DFT results

When tetragonal AuSr5Zn2 (I4/mcm) is calculated with r²SCAN, the unscreened plasma energy of free electrons is 2.26 eV, the least unscreened plasma energy over polarisations is 1.82 eV, the lowest plasmon is 8.87 eV, the plasmonic quality −ε1/ε2 at 633 nm is 0.84, the sunlight absorbed by an opaque piece is 35 % and the daylight through a 10 nm film is 43 %.